Computed values

* Y$_6$Al$_2$O in #225: PBEsol unit cell volume (36 atoms) 844.0 Å³, volume per atom 23.44 Å³